Calculated properties

| Formula | Symmetry | Theory | Cell volume V (Z = 2) [Å³] |
|---|---|---|---|
| Au$_3$SnBi$_2$ | I4/mmm | DFT-PBEsol | 290.0 |